Q: What does r2SCAN with HSE06 band edges give for S on O's site in InSiO3 (P-31m) (remark: further charges may be stable)?
A: The number of singly occupied orbitals in the +2 charge state is 0.00, the number of singly occupied orbitals in the +1 charge state is 1, the number of singly occupied orbitals in the 0 charge state is 0.00 and the number of singly occupied orbitals in the -2 charge state is 0.00.

Q: What does r2SCAN with HSE06 band edges give for V vacancy in V2O3(SeO4)2 (C2/c)?
A: The number of singly occupied orbitals in the +2 charge state is 1, the number of singly occupied orbitals in the +1 charge state is 0.00, the number of singly occupied orbitals in the 0 charge state is 1, the number of singly occupied orbitals in the -1 charge state is 0.00 and the number of singly occupied orbitals in the -2 charge state is 1.

Q: What does r2SCAN with HSE06 band edges give for the Sr vacancy (V_Sr) in monoclinic Sr2Hf3O8 (C2/m)?
A: The number of singly occupied orbitals in the +3 charge state is 1, the number of singly occupied orbitals in the +2 charge state is 0.00, the number of singly occupied orbitals in the -1 charge state is 1 and the number of singly occupied orbitals in the -2 charge state is 0.00.

Q: What does r2SCAN+rVV10 with HSE06 band edges give for Te on Cd's site in zinc-blende CdTe (F-43m)?
A: The number of singly occupied orbitals in the +2 charge state is 0.00, the number of singly occupied orbitals in the +1 charge state is 1, the number of singly occupied orbitals in the 0 charge state is 0.00, the number of singly occupied orbitals in the -1 charge state is 1 and the number of singly occupied orbitals in the -2 charge state is 0.00.

Q: What does r2SCAN with HSE06 band edges give for a C dopant on an O site (C_O) in cubic ZnO (F-43m)?
A: The number of singly occupied orbitals in the +4 charge state is 0.00, the number of singly occupied orbitals in the +3 charge state is 1, the number of singly occupied orbitals in the +2 charge state is 0.00, the number of singly occupied orbitals in the +1 charge state is 3, the number of singly occupied orbitals in the 0 charge state is 2 and the number of singly occupied orbitals in the -1 charge state is 1.

Task: estimate the r2SCAN+rVV10 with HSE06 band edges result for a N dopant on an O site (N_O) in monoclinic C10H8Cl4O6Pb (C2/c) (site 8f at 0.12 0.09 0.71).
Answer: number of singly occupied orbitals in the +1 charge state 0.00, number of singly occupied orbitals in the 0 charge state 1 and number of singly occupied orbitals in the -1 charge state 0.00

Q: What does r2SCAN+rVV10 with HSE06 band edges give for As vacancy in CuAu-ordered Ga2SbAs (P-4m2)?
A: The number of singly occupied orbitals in the +1 charge state is 0.00, the number of singly occupied orbitals in the -1 charge state is 0.00, the number of singly occupied orbitals in the -2 charge state is 1 and the number of singly occupied orbitals in the -3 charge state is 0.00.

Q: What does r2SCAN with HSE06 band edges give for a N dopant on an O site (N_O) in tetragonal BaSr2GaO4F (I4/mcm)?
A: The number of singly occupied orbitals in the +3 charge state is 2, the number of singly occupied orbitals in the +2 charge state is 1, the number of singly occupied orbitals in the +1 charge state is 0.00, the number of singly occupied orbitals in the 0 charge state is 1 and the number of singly occupied orbitals in the -1 charge state is 0.00.

Q: What does r2SCAN with HSE06 band edges give for a Cl dopant on an O site (Cl_O) in hexagonal ZnTiO3 (remark: further charges may be stable)?
A: The number of singly occupied orbitals in the +1 charge state is 0.00 and the number of singly occupied orbitals in the 0 charge state is 1.

Task: estimate the r2SCAN with HSE06 band edges result for a Mg dopant on an Y site (Mg_Y) in rhombohedral Sr6YAl(BO3)6 (R-3) (remark: further charges may be stable).
Answer: number of singly occupied orbitals in the 0 charge state 1 and number of singly occupied orbitals in the -1 charge state 0.00

Q: What does r2SCAN with HSE06 band edges give for F on O's site in La2W2O9 (P-1) (site 2i at 0.23 0.82 0.09) (remark: further charges may be stable)?
A: The number of singly occupied orbitals in the +1 charge state is 0.00 and the number of singly occupied orbitals in the 0 charge state is 1.

Q: What does r2SCAN with HSE06 band edges give for a Sb dopant on a Ge site (Sb_Ge) in monoclinic ZnGeAsP (Cc)?
A: The number of singly occupied orbitals in the +1 charge state is 0.00, the number of singly occupied orbitals in the 0 charge state is 1 and the number of singly occupied orbitals in the -1 charge state is 0.00.